DFT results

DFT (LDA) predicts that hexagonal CaZnOS (11$\bar{2}$0) (P6$_{3}$mc, hexagonal) (7.5 Å thick film) has a surface electron affinity of 2.70 eV. DFT-r2SCAN predicts that rhombohedral Y$_{6}$TeO$_{12}$ (0001) (R$\bar{3}$, rhombohedral) (terminated by 3 O, with 3 O and 3 Y beneath, from the bulk band edges) has a surface electron affinity of 2.82 eV.